According to HSE06 hybrid DFT, MgInGaTe₂Se₂ (R3m) has a computed band gap of 1.9 eV.